LiAl2O4H (P-3m1) | DFT-r2SCAN | magnetic moment per formula unit: 0.00 μB
CoNiSi4 (Fd-3m) | DFT-r2SCAN | magnetic moment per formula unit: 0.00 μB
CaCd2P2 (P-3m1) | DFT-r2SCAN | magnetic moment per formula unit: 0.00 μB
LaAu3C3 (P3m1) | DFT-r2SCAN | magnetic moment per formula unit: 0.00 μB